First-principles data

Task: estimate the DFT (r2SCAN) result for trigonal Ni2LaSrSb2 [No. 164].
Answer: quadrupole coupling size (La) 15.9 MHz, highest NQR line (La) 3.40 MHz, field gradient Vzz (Ni) 1.63 ×10²¹ V/m², field gradient's asymmetry (Ni) 0.00, quadrupole coupling size (Ni) 6.39 MHz and highest NQR line (Ni) 3.19 MHz

Q: What does r2SCAN+rVV10 give for orthorhombic Au3BaSb [No. 63]?
A: The quadrupole coupling size (Sb) is 31.4 MHz and the highest NQR line (Sb) is 8.89 MHz.

Task: estimate the r2SCAN+rVV10 result for matlockite-type BaHBr.
Answer: quadrupole coupling size (H) 0.0018 MHz, highest NQR line (H) 0.0013 MHz, field gradient Vzz (Br) -0.96 ×10²¹ V/m², field gradient's asymmetry (Br) 0.00, quadrupole coupling size (Br) 7.18 MHz and highest NQR line (Br) 3.59 MHz

Task: estimate the DFT (r2SCAN) result for tetragonal GaHf4P [No. 124].
Answer: quadrupole coupling size (Ga) 25.9 MHz, highest NQR line (Ga) 13.0 MHz, field gradient Vzz (P) 7.43 ×10²¹ V/m² and field gradient's asymmetry (P) 0.00

Task: estimate the r2SCAN+U result for tetragonal VMg4O5 [No. 87].
Answer: quadrupole coupling size (V) 1.29 MHz and highest NQR line (V) 0.276 MHz

Task: estimate the DFT (r2SCAN) result for orthorhombic RhHf2Sc [No. 71].
Answer: quadrupole coupling size (Hf) 1450 MHz, highest NQR line (Hf) 294 MHz, field gradient Vzz (Rh) -5.04 ×10²¹ V/m² and field gradient's asymmetry (Rh) 0.29

Q: What does DFT (r2SCAN) give for hexagonal ZnAuHf4N2 [No. 187]?
A: The quadrupole coupling size (N) is 0.236 MHz and the highest NQR line (N) is 0.177 MHz.

Task: estimate the DFT (r2SCAN) result for monoclinic ZrInNiS3 [No. 11].
Answer: quadrupole coupling size (In) 40.4 MHz, highest NQR line (In) 6.28 MHz, field gradient Vzz (Zr) -2.04 ×10²¹ V/m², field gradient's asymmetry (Zr) 0.75, quadrupole coupling size (Zr) 8.66 MHz and highest NQR line (Zr) 2.39 MHz

Task: estimate the r2SCAN+rVV10 result for monoclinic SnRbI2Br [No. 11].
Answer: quadrupole coupling size (Br) 225 MHz and highest NQR line (Br) 112 MHz

Q: What does r2SCAN+U+rVV10 give for Cs2AgVBr6 [Fm-3m]?
A: The quadrupole coupling size (Br) is 199 MHz and the highest NQR line (Br) is 99.9 MHz.

Q: What does DFT (r2SCAN) give for orthorhombic IrRuCa2Ge2 [No. 72]?
A: The quadrupole coupling size (Ru) is 77.9 MHz, the highest NQR line (Ru) is 21.3 MHz, the field gradient Vzz (Ge) is -3.21 ×10²¹ V/m², the field gradient's asymmetry (Ge) is 0.73, the quadrupole coupling size (Ge) is 15.2 MHz and the highest NQR line (Ge) is 2.42 MHz.

Task: estimate the DFT (r2SCAN) result for tetragonal InNi2FeN [No. 123].
Answer: quadrupole coupling size (N) 0.723 MHz and highest NQR line (N) 0.542 MHz

Task: estimate the r2SCAN+U result for monoclinic Ba2CuB2O6 [No. 12].
Answer: quadrupole coupling size (Cu) 32.2 MHz, highest NQR line (Cu) 16.2 MHz, field gradient Vzz (B) 2.72 ×10²¹ V/m², field gradient's asymmetry (B) 0.22, quadrupole coupling size (B) 2.67 MHz and highest NQR line (B) 1.34 MHz

Task: estimate the DFT (r2SCAN) result for Au4GaBi2Sb [P2/m].
Answer: quadrupole coupling size (Sb) 82.0 MHz and highest NQR line (Sb) 23.7 MHz

Q: What does r2SCAN+rVV10 give for orthorhombic InKCs2Cl5 [No. 36]?
A: The quadrupole coupling size (In) is 69.8 MHz and the highest NQR line (In) is 11.3 MHz.

Task: estimate the DFT (r2SCAN) result for monoclinic Cu2CeNa2Se4 [No. 12].
Answer: quadrupole coupling size (Cu) 7.08 MHz and highest NQR line (Cu) 3.76 MHz

Q: What does DFT (r2SCAN) give for monoclinic BeLa2BaS5 [No. 14]?
A: The quadrupole coupling size (Be) is 0.152 MHz and the highest NQR line (Be) is 0.082 MHz.

Q: What does r2SCAN+rVV10 give for orthorhombic ZrLaSe3 [No. 63]?
A: The quadrupole coupling size (Zr) is 14.1 MHz and the highest NQR line (Zr) is 4.10 MHz.

Q: What does r2SCAN+rVV10 give for monoclinic KAsP2S6 [No. 4]?
A: The quadrupole coupling size (As) is 103 MHz and the highest NQR line (As) is 51.3 MHz.

Q: What does DFT (r2SCAN) give for ZrCrAl [Imma]?
A: The quadrupole coupling size (Cr) is 8.88 MHz, the highest NQR line (Cr) is 4.49 MHz, the field gradient Vzz (Al) is 1.51 ×10²¹ V/m², the field gradient's asymmetry (Al) is 0.34, the quadrupole coupling size (Al) is 5.37 MHz and the highest NQR line (Al) is 1.57 MHz.

Task: estimate the DFT (r2SCAN) result for double perovskite NbAlCa2O6.
Answer: quadrupole coupling size (Al) 0.538 MHz, highest NQR line (Al) 0.151 MHz, field gradient Vzz (Nb) -0.95 ×10²¹ V/m², field gradient's asymmetry (Nb) 0.88, quadrupole coupling size (Nb) 7.32 MHz and highest NQR line (Nb) 1.14 MHz

Q: What does DFT (r2SCAN) give for tetragonal NiCo2Ge [No. 123]?
A: The quadrupole coupling size (Ni) is 19.6 MHz, the highest NQR line (Ni) is 9.79 MHz, the field gradient Vzz (Ge) is -0.48 ×10²¹ V/m², the field gradient's asymmetry (Ge) is 0.00, the quadrupole coupling size (Ge) is 2.27 MHz and the highest NQR line (Ge) is 0.379 MHz.

Task: estimate the DFT (r2SCAN) result for Sr2Au6InAl [C2/m].
Answer: quadrupole coupling size (In) 157 MHz, highest NQR line (In) 24.9 MHz, field gradient Vzz (Al) -1.96 ×10²¹ V/m², field gradient's asymmetry (Al) 0.68, quadrupole coupling size (Al) 6.94 MHz and highest NQR line (Al) 1.94 MHz

Q: What does DFT (r2SCAN) give for hexagonal CoCaOS [No. 186]?
A: The quadrupole coupling size (Co) is 32.0 MHz, the highest NQR line (Co) is 6.75 MHz, the field gradient Vzz (O) is 3.60 ×10²¹ V/m², the field gradient's asymmetry (O) is 0.07, the quadrupole coupling size (O) is 2.23 MHz and the highest NQR line (O) is 0.668 MHz.